Calculated properties

Ca2Ti2As2OCl2 in I4/mmm | MS-B86bl | near-Fermi-level density of states (DOS, window half-width ≈ 0.2 eV): 0.244 states/eV per atom | spin polarisation in the vicinity of the Fermi level: 42.04 % | largest single-site spin moment (m_max): 0.556 μ_B
Y6Pt2Al in Immm | r2SCAN | real part ε_1 of the complex permittivity for 633 nm light: -4.0 | ε″(633 nm): 16
HoH3 in P-3c1 | r2SCAN+SOC (remark: The undoped crystal's own electrons and holes change the coefficient by 10 μV/K or more up to 10¹⁹ per cm³ at 300 K, up to 10¹⁹ at 600 K and up to 10²⁰ at 900 K, and the second set's often at heavier doping and lower temperature too. Those values hang on the gap, and on giving electrons and holes the same relaxation time. r2SCAN usually makes a gap too narrow. In the DFT code and without spin-orbit coupling, HSE06 gives these bands a gap of 0.18 eV) | σ/τ (undoped, 300 K): 1.6 ×10¹⁸ per Ω m s | σ/τ (undoped, 600 K): 3.3 ×10¹⁸ per Ω m s | σ/τ (undoped, 900 K): 5.2 ×10¹⁸ per Ω m s
InGaAl4As4P2 in Cm | B3PW91 | calculated E_gap: 2.39 eV
CaY2Pt9 in R-3m | r2SCAN | principal EFG component V_zz at the Ca site: 3.80 ×10²¹ V/m² | calcium electric field gradient (EFG) asymmetry parameter: 0.00 | absolute value of eQV_zz/h at the calcium nucleus: 3.75 MHz | highest-frequency Ca NQR line: 0.804 MHz | principal EFG component V_zz at the Y site: 2.15 ×10²¹ V/m² | yttrium electric field gradient (EFG) asymmetry parameter: 0.00
Ti6RhSb2 in P-62m | r2SCAN | Ti 3d electron count per atom (filled states): 3.0 | E_F-referenced center of mass of the occupied Ti 3d partial DOS: -1.49 eV | Rh 4d electron count per atom (filled states): 8.2 | E_F-referenced center of mass of the occupied Rh 4d partial DOS: -3.48 eV | Sb 5s electron count per atom (filled states): 1.5 | E_F-referenced center of mass of the occupied Sb 5s partial DOS: -10.47 eV
Zn2SiO4 in I-42m | r2SCAN | lowest optical-branch frequency at the BZ center (negative for an imaginary mode): 144.1 cm-1 | directionally averaged lattice thermal conductivity κ_L at 300 K: 19.24 W/(m K) | κ_L perpendicular to c at 300 K: 16.63 W/(m K) | c-axis lattice thermal conductivity at 300 K: 24.46 W/(m K) | directionally averaged lattice thermal conductivity at 300 K without isotope scattering: 20.07 W/(m K)
BaRuVO6 in P312 | r2SCAN | average ruthenium spin moment with its induced spin polarisation included: 2.9 μ_B
CsRbGa2As2O7 in Imm2 | HSE06 | calculated E_gap: 4.96 eV
Hf5Ni2Ir in I4/mcm | r2SCAN | E_f: -0.51 eV per atom
Sr6CdHf(BO3)6 in R-3 | r2SCAN | vibrational frequency with the highest IR intensity: 1162 cm-1 | band strength A of the most intense IR absorption: 7448 km/mol | total intensity of the IR-active modes: 24911 km/mol | highest polar LO phonon frequency: 1372 cm-1
RbPbMn2Cl8 in P-3 | r2SCAN+U+rVV10 | Mn-projected spin moment magnitude from a calculation with spin-orbit coupling: 4.18 μ_B | total spin magnetization with SOC: 9.00 μB per formula unit
SrRuOsO6 in P312 | r2SCAN | ruthenium site moment: 1.31 μ_B | osmium site moment: -1.12 μ_B
Mn2Al2O7 (010) surface in P-1 | r2SCAN | surface energy σ: 1.55 J/m2
BaAg2BiAs in P4/nmm | r2SCAN+rVV10 | V/N: 25.8 Å^3/atom
Li2Cr2O7·2H2O in Cc | r2SCAN | distance between the nearest oxygen and hydrogen atoms: 0.97 Å | distance between the nearest chromium and oxygen atoms: 1.59 Å | distance between the nearest lithium and oxygen atoms: 1.85 Å
LaRhAl4Si2 in P4/mmm | r2SCAN | principal EFG component V_zz at the La site: 4.98 ×10²¹ V/m² | lanthanum electric field gradient (EFG) asymmetry parameter: 0.00 | absolute value of eQV_zz/h at the lanthanum nucleus: 24.8 MHz | highest-frequency La NQR line: 5.31 MHz | principal EFG component V_zz at the Rh site: 1.81 ×10²¹ V/m² | rhodium electric field gradient (EFG) asymmetry parameter: 0.00
BaSrBi4O12 in C2/m, (001) plane strained biaxially by +0.8% | PBEsol | V/N: 16.8 Å^3/atom
monoclinic fergusonite-type HoNbO4, holes | r2SCAN+SOC | 900 K Seebeck coefficient when doped to 1e+18 carriers per cubic centimeter: 809 μV/K | 900 K Seebeck coefficient when doped to 1e+19 carriers per cubic centimeter: 611 μV/K | 900 K Seebeck coefficient when doped to 1e+20 carriers per cubic centimeter: 414 μV/K | 900 K Seebeck coefficient when doped to 1e+21 carriers per cubic centimeter: 225 μV/K
Sn4AsSe7 in Cm | r2SCAN+rVV10 | ρλ product along the least favorable axis: 133 ×10⁻¹⁶ Ω m²
Sr2CoPd2Si in C2/m | r2SCAN | V/N: 19.5 Å^3/atom
WMoS4 in Cmm2, Mo vacancy, in the growth that favours it most | r2SCAN+rVV10 with HSE06 band edges (remark: further charges may be stable) | formation energy with the Fermi level at midgap: 3.51 eV
NaTlZn2F6 in P4/mmm | r2SCAN shifted to the HSE06 gap | ordinary-ray index of refraction at a wavelength of 589 nm: 1.68 | refractive index n_c at 589 nm: 1.67
MgHf2O5 in Cmcm | MS2 | strong-absorption onset (α = 10 μm⁻¹): 5.738 eV | spectral reflectance at 589 nm: 10.77 % | refractive index at 589 nm: 1.977 | 589 nm extinction coefficient: 0.000 | refractive index at 193 nm: 2.787 | 193 nm extinction coefficient: 0.693
KPb2InCl6 in R3 | r2SCAN shifted to the HSE06 gap+SOC | photon energy hν at the 1 per micron onset of direct absorption: 3.16 eV | calculated onset energy in excess of the band gap E_g: 0.25 eV | photon energy hν at the 10 per micron onset of direct absorption: 3.83 eV | α_direct at λ = 589 nm: 0.00 per μm | ideal solar cell efficiency η (thickness L = 0.5 μm, direct absorption): 2.8 %
Ta7V6 in R-3m | r2SCAN (remark: metallic, and in good metals electrons carry most of the heat) | bulk/shear modulus ratio: 4.04 | speed of sound (longitudinal): 4.69 km/s | shear wave velocity: 2.02 km/s | Debye sound velocity v_D: 2.29 km/s | characteristic Debye temperature Θ: 270 K | κ_ph,min: 0.77 W/(m K)
stannite-type Cu2MnSnSe4 (103) surface, terminated by half a layer of Mn, with Se beneath, from the bulk band edges | HSE06 | E_vac − E_VBM: 5.63 eV
Nb5MoSb2 in P-4m2 | r2SCAN | ⟨V_Bader⟩(Nb): 16.2 Å³ | ⟨V_Bader⟩(Mo): 18.4 Å³ | ⟨V_Bader⟩(Sb): 22.4 Å³
Cd2SiGeP3Sb in P1 | r2SCAN | calculated E_g^dir: 0.990 eV
ScCoAl2 in P4/mmm | LDA | near-Fermi-level density of states (DOS, window half-width ≈ 0.4 eV): 0.713 states/eV per atom
La4Al2O9 in P21/c, hydrogen interstitial, in the growth limit that most favours this defect | r2SCAN with HSE06 band edges | formation energy with the Fermi level at midgap: 0.66 eV
orthorhombic LaLuO3, zirconium substituting for lutetium | r2SCAN with HSE06 band edges (remark: further charges may be stable) | N_unpaired (q = +1): 0.00 | N_unpaired (q = 0): 1 | N_unpaired (q = -2): 1